When monoclinic Ti5TaB3 (space group C2/m) is calculated with r²SCAN, the unit cell volume (Z = 4) is 528.8 Å³ and the volume per atom is 14.69 Å³. We ran revTPSS on tetragonal Zr6ReOs2 (space group I4/mmm) and found that its volume of the unit cell is 340.0 Å³ and its number of atoms in the cell is 18.